{"formula": "ε-Ti2N", "sg": "P42/mnm, #136", "xc": "PBEsol", "volume of the conventional unit cell (Z = 2) [Å³]": 72.26}
{"formula": "LaNiIn4", "sg": "Pmma, #51", "xc": "r2SCAN", "volume of the conventional unit cell (Z = 2) [Å³]": 277.6, "volume per atom [Å³]": 23.13}
{"formula": "Ti2Mn2Ir2AlGe", "sg": "P-4m2, #115", "xc": "r2SCAN", "volume of the conventional unit cell [Å³]": 106.8, "number of atoms in the cell": 8}
{"formula": "TiIn", "sg": "P4/mmm, #123", "xc": "r2SCAN", "volume of the conventional unit cell (Z = 1) [Å³]": 38.70}
{"formula": "orthorhombic MnFeP", "sg": "Pnma, #62", "xc": "r2SCAN", "volume of the conventional unit cell (12 atoms) [Å³]": 139.0}
{"formula": "hcp Hf", "sg": "P63/mmc", "xc": "MS2", "volume of the conventional unit cell (2 atoms) [Å³]": 43.13, "volume per atom [Å³]": 21.57}
{"formula": "CdO", "sg": "Fm-3m, #225", "xc": "PBEsol", "volume of the conventional unit cell (Z = 4) [Å³]": 104.0, "volume per atom [Å³]": 13.00}
{"formula": "rock-salt TiN", "sg": "Fm-3m", "xc": "MEAM (force field)", "volume of the conventional unit cell [Å³]": 76.33, "number of formula units Z": 4, "volume per atom [Å³]": 9.542}